Calculated properties

magnesium yttrium zinc germanide MgYZnGe2 (P3m1); DFT (PBEsol); unit-cell volume 104.9 Å³; number of formula units Z 1; volume per atom 20.97 Å³
rubidium lithium uranium oxide Rb2Li4UO6 (P-3m1); PBEsol+U+D3(BJ); unit-cell volume 171.9 Å³; number of formula units Z 1
cubic TaC; SCAN; cell volume (8 atoms) 87.90 Å³
calcium ruthenium arsenide CaRu2As2 (I4/mmm); DFT (PBEsol); volume of the conventional unit cell (Z = 2) 177.4 Å³
ZnO2 (Pa-3); DFT (PBEsol); unit cell volume 116.0 Å³; number of atoms in the cell 12
BaAl2Si2O8 (P-3); r2SCAN meta-GGA; volume of the unit cell 190.2 Å³; number of atoms in the cell 13; volume per atom 14.63 Å³
La-Y-Ni compound La2YNi2 (Cmmm); HSE06 hybrid DFT; conventional cell volume (Z = 2) 252.2 Å³; volume per atom 25.22 Å³
Y-Pd-Sn compound YPdSn (P-62m); SevenNet-l3i5 (machine-learned potential); unit-cell volume 199.2 Å³; number of formula units Z 3
vanadium niobium sulfide VNbS4 (P-6m2); PBE+D3(BJ); unit cell volume (Z = 1) 105.7 Å³
zirconium vanadium copper nitride ZrV2CuN (P4/mmm); r2SCAN meta-GGA; volume of the unit cell (Z = 1) 67.10 Å³
manganese platinum selenide MnPtSe2 (Pmma); PET-OMat-S (machine-learned potential) (remark: doubtful: it relaxed to a cell whose proportions differ from the given one's by over 8%); volume of the conventional unit cell 155.5 Å³; number of atoms in the cell 8
cubic GeSe; r2SCAN+rVV10; cell volume (8 atoms) 174.9 Å³; volume per atom 21.86 Å³
Ta-Ru compound Ta5Ru (C2/m); r2SCAN+rVV10; unit cell volume 203.8 Å³; number of formula units Z 2
NaYOsH6 (F-43m); r2SCAN meta-GGA; cell volume 347.4 Å³; number of atoms in the cell 36
tetragonal TiH2; r2SCAN+rVV10; unit cell volume 42.30 Å³; number of atoms in the cell 6
L21 Ni2VAl; r2SCAN meta-GGA; volume of the unit cell 189.9 Å³; number of formula units Z 4
Co4SSe2Te (C222); r2SCAN meta-GGA; conventional cell volume (48 atoms) 819.6 Å³
Th3As4 (I-43d); HSE06 hybrid DFT; conventional cell volume 695.2 Å³; number of atoms in the cell 28; volume per atom 24.83 Å³
zirconium cobalt phosphide ZrCoP (Pnma); DFT (PBE); conventional cell volume (12 atoms) 167.5 Å³
Fe3AlB4 (Pmmm); PET-OMat-S (machine-learned potential); volume of the conventional unit cell (8 atoms) 66.90 Å³
scandium niobium oxide ScNbO4 (I-4m2); HSE06 hybrid DFT; volume of the unit cell 156.7 Å³; number of atoms in the cell 12
nickel telluride NiTe2 (Pnnm); r2SCAN meta-GGA; volume of the conventional unit cell (6 atoms) 136.7 Å³
AgPt2Se4 (P2/m); r2SCAN meta-GGA; cell volume 312.9 Å³; number of atoms in the cell 14; volume per atom 22.35 Å³
calcium vanadium oxide CaV2O6 (C2/m); r2SCAN meta-GGA; volume of the unit cell (Z = 2) 221.6 Å³